First-principles data

Q: What does LAK give for LiBaH$_{3}$ (space group Pm$\bar{3}$m)?
A: The conventional cell volume (5 atoms) is 66.69 Å³.

Q: What does DFT-r2SCAN give for ε-TiO?
A: The unit-cell volume (Z = 3) is 61.56 Å³.

Task: estimate the EAM (force field) result for Ni$_{7}$Al (space group I4/mmm).
Answer: unit cell volume (16 atoms) 175.2 Å³ and volume per atom 10.95 Å³

Task: estimate the DFT-HSE06 result for Na$_{4}$P$_{2}$S$_{6}$ (space group C2/m).
Answer: cell volume 555.1 Å³ and number of atoms in the cell 24

Task: estimate the PET-OMat-S (machine-learned potential) result for FeGa (space group Cmcm) (remark: not the ground state).
Answer: volume of the conventional unit cell (8 atoms) 105.6 Å³

Q: What does DFT-r2SCAN give for Rh3CdPb2 (space group P6/mmm)?
A: The unit cell volume (Z = 1) is 123.0 Å³.

Q: What does B3LYP give for BiNbO$_{4}$ (space group Cmc2$_{1}$)?
A: The unit cell volume is 349.4 Å³ and the number of formula units Z is 4.

Q: What does PET-MAD-S 1.6 (machine-learned potential) give for Cd$_{3}$Hg$_{2}$S$_{5}$ (space group Imm2)?
A: The unit cell volume (20 atoms) is 513.7 Å³.

Q: What does DFT-r2SCAN give for InGaTe$_{5}$ (space group I$\bar{4}$)?
A: The unit cell volume (Z = 2) is 485.5 Å³ and the volume per atom is 34.68 Å³.

Q: What does DFT-r2SCAN give for CaSO$_{4}$ (space group I4$_{1}$/amd)?
A: The unit-cell volume is 296.9 Å³ and the number of formula units Z is 4.

Q: What does DFT-PBE give for GdPt$_{2}$ (space group Fd$\bar{3}$m)?
A: The volume of the unit cell is 461.0 Å³ and the number of formula units Z is 8.

Q: What does DFT-PBEsol give for MgGa2SnAs4 (space group I-42m)?
A: The volume of the conventional unit cell (Z = 2) is 399.9 Å³.

Q: What does rev-vdW-DF2 give for NaLuS$_{2}$ (space group R$\bar{3}$m)?
A: The unit cell volume (hexagonal axes) is 257.4 Å³, the number of formula units Z is 3 and the volume per atom is 21.45 Å³.

Q: What does DFT-r2SCAN give for Mn$_{2}$Pt$_{2}$Ni$_{7}$ (space group C2/m)?
A: The unit cell volume (22 atoms) is 267.2 Å³.

Q: What does PET-OMat-S (machine-learned potential) give for Ti$_{3}$Sb (space group P6$_{3}$/mmc)?
A: The conventional cell volume is 142.8 Å³ and the number of atoms in the cell is 8.

Task: estimate the r2SCAN+rVV10 result for La3Al11 (space group Immm).
Answer: cell volume V (Z = 2) 583.5 Å³ and volume per atom 20.84 Å³

Q: What does PET-MAD-S 1.6 (machine-learned potential) give for Na3WO3F3 (space group R3)?
A: The unit cell volume (hexagonal axes) is 394.6 Å³ and the number of atoms in the cell is 30.

Q: What does MACE-MPA-0 (machine-learned potential) give for Ga4TeSeS2 (space group Ama2)?
A: The unit cell volume is 786.4 Å³ and the number of formula units Z is 4.

Q: What does SevenNet-0 (machine-learned potential) give for KNbO3 (space group Pm-3m)?
A: The cell volume V is 66.81 Å³ and the number of atoms in the cell is 5.

Q: What does SevenNet-0 (machine-learned potential) give for MgPbSnSe$_{3}$ (space group P3m1)?
A: The cell volume V is 157.7 Å³, the number of formula units Z is 1 and the volume per atom is 26.28 Å³.

Q: What does DFT-r2SCAN give for Tl$_{2}$TeO$_{6}$ (space group P$\bar{3}$1m)?
A: The unit cell volume (Z = 1) is 115.9 Å³.

Q: What does DFT-HSE06 give for Ag$_{2}$HgGeS$_{2}$Te$_{2}$ (space group Fmm2)?
A: The cell volume V (Z = 4) is 892.2 Å³.

Task: estimate the r2SCAN+rVV10+SOC result for BaIr2Ni (space group R-3m).
Answer: unit cell volume (hexagonal axes) 272.1 Å³ and number of formula units Z 3

Task: estimate the PET-OMAD-S (machine-learned potential) result for BaAu$_{2}$HfTe$_{4}$ (space group I222).
Answer: cell volume 519.0 Å³ and number of formula units Z 2

Q: What does SevenNet-0 (machine-learned potential) give for Sn$_{2}$GeSiO$_{8}$ (space group P2)?
A: The cell volume V is 124.9 Å³, the number of atoms in the cell is 12 and the volume per atom is 10.40 Å³.

Q: What does PET-MAD-S 1.6 (machine-learned potential) give for ScTaRuIn (space group P4mm)?
A: The cell volume V is 75.09 Å³ and the number of formula units Z is 1.

Task: estimate the r2SCAN+rVV10 result for CsAl$_{6}$O$_{2}$N$_{5}$ (space group I$\bar{4}$2m).
Answer: conventional cell volume 723.5 Å³, number of formula units Z 4 and volume per atom 12.92 Å³

Task: estimate the MACE-MPA-0 (machine-learned potential) result for Pb4SeSTe2 (space group P2/m).
Answer: unit cell volume 256.3 Å³ and number of formula units Z 1

Q: What does PET-OMat-S (machine-learned potential) give for TlCu2Bi (space group Pmmn)?
A: The unit cell volume is 170.7 Å³, the number of formula units Z is 2 and the volume per atom is 21.34 Å³.

Task: estimate the DFT-PBEsol result for In3AlN4 (space group R3m).
Answer: unit cell volume (hexagonal axes) 341.0 Å³ and number of formula units Z 3

Q: What does DFT-PBEsol give for InGaF$_{6}$ (space group R$\bar{3}$)?
A: The volume of the conventional unit cell (hexagonal axes) is 318.4 Å³ and the number of atoms in the cell is 24.

Task: estimate the DFT-r2SCAN result for Ni5Bi2As4 (space group P-3m1).
Answer: cell volume V (11 atoms) 188.5 Å³ and volume per atom 17.14 Å³